crystal & symmetry & case & method & remark & result \\
\hline
O3-NaO$_{2}$Sc & R$\bar{3}$m, no. 166 & - & r2SCAN meta-GGA & - & highest phonon frequency 659 cm-1; highest longitudinal phonon frequency at gamma 659 cm-1; mean phonon frequency 332 cm-1; Debye temperature of the mean phonon frequency 638 K; widest phonon gap 0 cm-1; zero point energy 61.8 meV/atom \\
CaO$_{8}$TeZr$_{2}$ & Cmmm, no. 65 & at 600 kelvin & r2SCAN meta-GGA & - & cubic forces at classical thermal displacements percent of harmonic 19; four phonon percent of heat carrying phonons scattering 17; tunnelling percent of conductivity 12 \\
AgAsO$_{3}$ (110) surface & C2/m, no. 12 & 16.3 Å thick & DFT-LDA & - & surface energy 0.9 J/m² \\
IrMnRh$_{2}$ & I4/mmm, no. 139 & - & r2SCAN meta-GGA & - & field gradient's asymmetry (Mn) 0.00; field gradient Vzz (Rh) 1.85 ×10²¹ V/m²; field gradient's asymmetry (Rh) 0.00 \\
N$_{2}$TiV & Fd$\bar{3}$m, no. 227 & - & r2SCAN meta-GGA & - & volume 9 Å³ per atom \\
Be$_{3}$Se$_{4}$Zn & P$\bar{4}$3m, no. 215 & zinc antisite on the selenium site, defect formation energy minimized over growth conditions & r²SCAN with HSE06 band edges & - & formation energy with Fermi level at valence band top (charge +2) 0.17 eV; formation energy with Fermi level at valence band top (charge +1) 1.53 eV; formation energy with Fermi level at valence band top (charge 0) 3.61 eV; formation energy with Fermi level at valence band top (charge -1) 5.98 eV; formation energy with Fermi level at valence band top (charge -2) 9.45 eV; formation energy with Fermi level at valence band top (charge -3) 13.97 eV \\
ordered CaHg$_{0.75}$Cd$_{0.25}$ & R$\bar{3}$m, no. 166 & - & r2SCAN meta-GGA & - & resistivity times mean free path along worst axis 11.9 ×10⁻¹⁶ Ω m² \\
a-La$_{2}$Si$_{2}$O$_{7}$ & - & electrons trapped by the film itself, ⟨…⟩ over sites & HSE06 hybrid DFT & this method missed its lab check; a learned potential made the glass; often inside a band & vertical level above valence band (charge -1 to -2) 6.43 eV; vertical level below conduction band (charge -1 to -2) -0.49 eV \\
TlNpCl6 & P-31c & - & r²SCAN+U & - & sizes of spin moments (with spin-orbit coupling, Np) 2.07 μB; net spin moment (with spin-orbit coupling) 1.90 μB per formula unit \\
CaCs$_{6}$Sn$_{8}$ & Pa$\bar{3}$, no. 205 & - & HSEsol & - & volume 52 Å³ per atom \\
La$_{10}$S$_{19}$ & P4$_{2}$/n, no. 86 & - & r2SCAN meta-GGA & - & highest polar longitudinal frequency 410 cm-1 \\
CuRu$_{3}$Y$_{2}$ & R$\bar{3}$m, no. 166 & +2.4% biaxial strain parallel to (0001) & PET-MAD-S 1.6 (machine-learned potential) & - & volume 18 Å³ per atom \\
Br$_{2}$Cs$_{2}$NpSe$_{2}$ & I4/mmm, no. 139 & - & r²SCAN+rVV10 shifted to the HSE06 gap & - & calculated onset above band gap 0.02 eV; onset of direct absorption at 10 per μm 2.85 eV; direct absorption at 589 nm 2.8 per μm; efficiency of an ideal solar cell 0.5 μm thick by direct absorption 31.3 % \\
a-GeSbTeSe (atomic ratio Ge:Sb:Te:Se = 6:6:71:17) & - & - & r²SCAN with HSE06's shift & a learned potential made the glass & refractive index at 1550 nm 4.331 \\
BaCrSe$_{2}$ & P4/nmm, no. 129 & - & r²SCAN+rVV10 & - & formation energy -1.5 eV per atom \\
chromium aluminium carbide MAX phase & P6$_{3}$/mmc, no. 194 & - & AM05 & - & spin moment of Cr 0.00 μB; spin moment of C 0.00 μB \\